DFT results

BiPbLiF8 (No. 82) was studied in r2SCAN, where its electron effective mass equals 7.20 electron masses.

double perovskite LuLiCs2Cl6 was studied in r²SCAN+rVV10, where its electron effective mass equals 1.30 electron masses.

Within r²SCAN+rVV10, CdAl2Br6Cl2 (P-3) is found to have an electron effective mass of 0.54 electron masses.

SnZn2SiP4 (No. 82) was studied in LDA, where its electron effective mass equals 0.42 electron masses.

PtK4P2S8 (No. 2) was studied in r²SCAN+rVV10, where its electron effective mass equals 1.80 electron masses.

YLa5N6 (No. 12) was studied in r2SCAN, where its electron effective mass equals 0.26 electron masses.

Li2ReH9 (Cm) was studied in r2SCAN, where its electron effective mass equals 2.30 electron masses.

Within r²SCAN+rVV10, AgLaCaTe3 (No. 11) is found to have an electron effective mass of 0.42 electron masses.

C20H26N4NiO8 (No. 2) was studied in r²SCAN+rVV10, where its electron effective mass equals 7.20 electron masses.

Within r²SCAN+rVV10, Sr5Sb3F (No. 140) is found to have an electron effective mass of 0.53 electron masses.

U3KO9 (No. 65) was studied in r²SCAN+U, where its electron effective mass equals 28.00 electron masses.

Ag3Cs3As2 (No. 166) was studied in PBEsol, where its electron effective mass equals 0.39 electron masses.

RhLi2Rb2O4 (No. 12) was studied in r2SCAN, where its electron effective mass equals 2.10 electron masses.

Within r²SCAN+U, TiMnSr2O6 (No. 221) is found to have an electron effective mass of 0.53 electron masses.

Within HSE06, CsKGe2As2 (P3m1) is found to have an electron effective mass of 0.13 electron masses.

Sr3As2 (strontium arsenide) (No. 62) was studied in r²SCAN+rVV10, where its electron effective mass equals 0.28 electron masses.